Computed values

crystal; space group; method; on-site magnetic moment m_Mn [Bohr magnetons]
BaMnO4; P212121; r²SCAN+U; 0.83